We ran r2SCAN on CuAgHgSnSe₄ (I-4) and found that its volume is 26.3 Å³ per atom.